1. Sb2Se2BrCl (Cm): rVV10 average electron effective mass 0.35 m0
2. Hf2N2Se (Immm): GLLB-SC (remark: doubtful) average electron effective mass 0.52 m0
3. BaGaBi (P3m1): r2SCAN meta-GGA average electron effective mass 0.28 m0
4. C10H8N2 (P21/c), at 4.5 GPa: PBEsol+D3(BJ) average electron effective mass 4.01 m0
5. BaPdO3 (C2/m): OFR2 (remark: doubtful) average electron effective mass 1.08 m0
6. C3H5AuClN (P21/m): HSE06+D3 (remark: doubtful) average electron effective mass 2.21 m0
7. CdInBr3 (Pnma), fixed MgInBr3 cell: DFT-LDA average electron effective mass 0.64 m0
8. Sr2Pb3O8 (C2/m): r2SCAN meta-GGA average electron effective mass 0.37 m0
9. Ba2ZrTiN4 (P4mm): r2SCAN meta-GGA average electron effective mass 0.36 m0
10. Ge2Bi2S5 (P-3m1): rev-vdW-DF2 average electron effective mass 0.21 m0
11. GaOF (P4_12_12): r2SCAN meta-GGA average electron effective mass 0.37 m0
12. Li4BeH6 (Cc): r2SCAN meta-GGA average electron effective mass 1.40 m0
13. BaCaZnP2 (Cmc2_1): r²SCAN+rVV10 average electron effective mass 0.51 m0
14. K4Na4SOSe2 (I4mm): r2SCAN meta-GGA average electron effective mass 0.32 m0
15. Tl3BiSe3 (R3m): TASK average electron effective mass 0.62 m0
16. Al3BSbAs3 (Amm2): mBJ (remark: doubtful) average electron effective mass 0.27 m0
17. Ba4GeSi (R-3m): r2SCAN meta-GGA average electron effective mass 0.85 m0
18. MgWO4 (I4_1/a): r2SCAN meta-GGA average electron effective mass 1.40 m0
19. LiSr2NS (P4/mmm): r2SCAN meta-GGA average electron effective mass 0.30 m0
20. Li2TlCoO4 (I-42m): r²SCAN+U average electron effective mass 0.35 m0
21. CuPbSeF (P4/nmm): HSE06 hybrid DFT (remark: doubtful) average electron effective mass 0.28 m0
22. Zn2CdO3 (Cmc2_1): r2SCAN meta-GGA average electron effective mass 0.13 m0
23. KGaBr3 (C2/m): r2SCAN meta-GGA average electron effective mass 0.79 m0
24. KPuS2 (R-3m): r²SCAN+rVV10 average electron effective mass 11.00 m0
25. Na3Y3PaS8 (R-3m): r2SCAN meta-GGA average electron effective mass 1.00 m0
26. Yb2H3Br (P-3m1): EV93 average electron effective mass 0.43 m0
27. 4H-GeC (P63mc), -1.5% uniaxial strain along [0001]: GFN1-xTB (tight binding) average electron effective mass 0.37 m0
28. K2PtP2 (Cmcm): r²SCAN+rVV10 average electron effective mass 1.00 m0
29. high tridymite (SiO2), +2.4% shear deformation between [1-100] and [0001]: r2SCAN meta-GGA average electron effective mass 0.60 m0 [experimental value: SiO2 (amorphous): electron mass = 0.5 m_e (film, tunnelling effective mass, thermally grown thin oxide, Fowler-Nordheim tunnelling)]
30. MgFe2F6 (Pnnm): r²SCAN+U average electron effective mass 1.10 m0
31. C2H2BrN3 (Pbca): r²SCAN+rVV10 average electron effective mass 4.50 m0
32. LiZrIrSi (F-43m): WC average electron effective mass 0.44 m0